Formula, Space group, System, Theory, Remark, Result
Na3Sr3GaAs4, "P63mc, No. 186", -, r²SCAN+rVV10, -, upper bound on the polarization switching barrier 54.8 meV per atom; upper limit on the depth of the polar energy well 54.8 meV per atom; excess energy of the non-polar reference phase over the polar crystal 54.8 meV per atom
WVRe2Te8, "Imm2, No. 44", -, r²SCAN+rVV10, -, volume per atom 26 Å^3/atom
diamond cubic Si, -, copper–carbon complex (Cu_i–C_Si), HSE06, C_Si–Cu_i(0) is lower with its parts further apart; the host may rearrange around C_Si–Cu_i(-1), metastable trap level E_t − E_v (0/−) 0.87 eV; metastable trap depth E_c − E_t (0/−) 0.27 eV
HfTiNbN3(11-20) slab, "P3m1, No. 156", 4.6 Å thick, r2SCAN, -, vacuum work function 3.5 eV
Co2GeO5, "Pnma, No. 62", -, r²SCAN+U, -, total magnetic moment per atom 0.5 μB per atom
TaPt2, "Immm, No. 71", under 12 GPa pressure, HSEsol, -, lowest optical-branch frequency at the BZ center (negative for an imaginary mode) 123.5 cm-1
RbSb3Se5, "P21/c, No. 14", -, HSE06, -, calculated lowest direct bandgap 1.78 eV; calculated electronic band gap E_g with SOC included 1.68 eV; calculated smallest direct gap including spin–orbit coupling (SOC) 1.72 eV
BaPtZnIn2, P4/nmm, -, r2SCAN, -, average volume of barium atoms by Bader partitioning 26.9 Å^3; average volume of platinum atoms by Bader partitioning 29.6 Å^3; average volume of zinc atoms by Bader partitioning 21.5 Å^3; average volume of indium atoms by Bader partitioning 23.6 Å^3
MoRhIr4, "Cmmm, No. 65", -, r2SCAN, -, unscreened Drude plasma frequency ħω_p 6.08 eV; minimum Drude plasma frequency over polarization directions 4.86 eV; −ε_1/ε_2 at 633 nm 0.35; α_s (opaque sample) 26 %; light transmittance τ_v of a 10 nm layer 8 %; hyperbolic window width 0.00 eV
ZrMnIrSi, "F-43m, No. 216", -, HSE06, -, lattice constant a 6.110 angstrom; crystallographic density D_x 10.67 g/cm³; average distance from each atom to its closest neighbor 2.646 angstrom; mean nearest-neighbour (NN) distance of silicon for a coordination number of 8 2.646 angstrom
Nb2Mn3Pt, P63/mmc, -, r2SCAN, -, average partial charge on niobium by Bader partitioning 0.84 e; average partial charge on manganese by Bader partitioning 0.05 e; average partial charge on platinum by Bader partitioning -1.84 e
Sr2Pt3Sn4Ge, "P-4m2, No. 115", -, r2SCAN, -, volume per atom 24 Å^3/atom
monolayer MoSi2N4 on W(100), -, -, r²SCAN+rVV10, -, unrelaxed work of separation W_sep 1.06 J m⁻²; interlayer distance 2.35 angstrom; contact work function 4.19 eV; vacuum level change (sheet-covered minus bare surface) -0.725 eV
Mn2CuAl(1 0 3) slab, "P4/mmm, No. 123", -, r2SCAN, -, vacuum work function 4.2 eV
Ag2MgSiSe3S, "Cm, No. 8", -, r2SCAN, -, heat of formation -0.6 eV atom⁻¹
Sc3MoO6, R-3, -, r²SCAN+U, -, modulus of rigidity (G) 75 GPa; Young's modulus (Y) 197 GPa
Hf7Co3, "P63mc, No. 186", -, r2SCAN, -, ρλ along the worst axis 28.8 ×10⁻¹⁶ Ω m²
ZrSe2, "P-3m1, No. 164", "temperature: 600, bands: hse06, carriers: electrons, doping: 19", "AMSET without the carriers' screening of phonons (r²SCAN's bands fitted to HSE06's, with spin-orbit coupling)", -, "n-type Seebeck coefficient S (10¹⁹ cm⁻³, 600 K, AMSET) -415 μV K⁻¹; peak n-type thermoelectric power factor S²σ at 600 K from AMSET 22.4 μW/(cm K²); AMSET-calculated best-axis power factor (PF) at 600 K, maximized over electron concentration 33.5 μW/(cm K²); AMSET peak σS² along the most favourable axis divided by σS² along the least favourable axis at equal n-type doping and 600 K 24.9; maximum n-type thermoelectric figure of merit at 600 K for an assumed κ_L 0.66"
Sc4SeS4, "C2/m, No. 12", -, r2SCAN, -, perceptual lightness L* 41; colour parameter a* 5; yellowness (b*) -18; C* 19
Na3Sr2UO6, C2/m, -, r²SCAN+U, -, average volume of sodium atoms by Bader partitioning 9.1 Å^3; average volume of strontium atoms by Bader partitioning 16.9 Å^3; average volume of uranium atoms by Bader partitioning 15.6 Å^3; average volume of oxygen atoms by Bader partitioning 17.8 Å^3
WNi4/AlGaN2 (000-1), -, -, r2SCAN, -, areal energy density of the interface 2.61 J m⁻²
2D heterostructure SrFI/WTeS, -, -, r²SCAN+rVV10 with HSE06 band edges, -, conduction band discontinuity ΔE_c (positive if higher in the top layer) 2.58 eV
V6W5Al, Immm, -, r2SCAN, -, Fermi-level density of states 0.71 per eV per atom
Ba3Al2SnGe, Imm2, -, r2SCAN, -, real part of the relative permittivity at 633 nm 8.0; imaginary part of the dielectric function at 633 nm 13